Simulation summary

MgZr4Pd (space group P4/mmm)
functional: r²SCAN
hyperbolic bandwidth: 0.00 eV
mean ε2 over 800–2500 nm (interband only, no Drude term): 40

NiCu5Ge2 (space group Pbam)
functional: r²SCAN
hyperbolic bandwidth: 0.00 eV
mean ε2 over 800–2500 nm (interband only, no Drude term): 34

HfZrCS (space group P-3m1)
functional: r²SCAN
hyperbolic bandwidth: 0.00 eV
mean ε2 over 800–2500 nm (interband only, no Drude term): 34

Y4CAsSe2 (space group P2/m)
functional: r²SCAN
hyperbolic bandwidth: 0.00 eV
mean ε2 over 800–2500 nm (interband only, no Drude term): 1.3

Ga3Zn2Sr2 (space group C2/m)
functional: r²SCAN
hyperbolic bandwidth: 0.00 eV
mean ε2 over 800–2500 nm (interband only, no Drude term): 28

Cu6Pt2Pd (space group R-3m)
functional: r²SCAN
hyperbolic bandwidth: 0.00 eV
mean ε2 over 800–2500 nm (interband only, no Drude term): 38

BiSrBaF2 (space group I4mm)
functional: r²SCAN+rVV10
hyperbolic bandwidth: 1.99 eV
mean ε2 over 800–2500 nm (interband only, no Drude term): 0.05

Ca2MgPd2 (space group C2/c)
functional: r²SCAN
hyperbolic bandwidth: 0.00 eV
mean ε2 over 800–2500 nm (interband only, no Drude term): 34

Ba3Ta2S7 (space group I4/mmm)
functional: r²SCAN+rVV10
hyperbolic bandwidth: 0.67 eV
mean ε2 over 800–2500 nm (interband only, no Drude term): 5.6

ZnNi6Ta (space group P4/mmm)
functional: r²SCAN
hyperbolic bandwidth: 0.00 eV
mean ε2 over 800–2500 nm (interband only, no Drude term): 46

AgPt2Hf (space group I4/mmm)
functional: r²SCAN
hyperbolic bandwidth: 0.29 eV
mean ε2 over 800–2500 nm (interband only, no Drude term): 10

Ir3RhY4 (space group P4/mmm)
functional: r²SCAN
hyperbolic bandwidth: 0.00 eV
mean ε2 over 800–2500 nm (interband only, no Drude term): 51

Ba2AgAu3In4 (space group P-4m2)
functional: r²SCAN
hyperbolic bandwidth: 0.00 eV
mean ε2 over 800–2500 nm (interband only, no Drude term): 31

Au3Rb9O2 (space group P-3m1)
functional: r²SCAN
hyperbolic bandwidth: 0.00 eV
mean ε2 over 800–2500 nm (interband only, no Drude term): 3.2

AlIn2Zr6 (space group P-62m)
functional: r²SCAN
hyperbolic bandwidth: 0.00 eV
mean ε2 over 800–2500 nm (interband only, no Drude term): 28

Ga7PtCa2 (space group P-4m2)
functional: r²SCAN
hyperbolic bandwidth: 0.00 eV
mean ε2 over 800–2500 nm (interband only, no Drude term): 28